Simulation summary

Q: What does r²SCAN+rVV10 give for TiLi$_{2}$S$_{3}$ (C2/m)?
A: The unit cell volume (24 atoms) is 388.3 Å³.

Q: What does PET-OMat-S (machine-learned potential) give for CSi$_{5}$ (C222)?
A: The unit cell volume is 397.1 Å³, the number of formula units Z is 4 and the volume per atom is 16.55 Å³.